Calculated properties

Task: estimate the PBEsol+D3(BJ)+SOC result for BaMgAgGa [R3m] (at 3 GPa).
Answer: computed E_g 0.00 eV

Q: What does DFT (r2SCAN) give for ordered Sc4.5In1.5N [P-3m1] (remark: without LO-TO splitting)?
A: The ω_max(Γ) is 452 1/cm.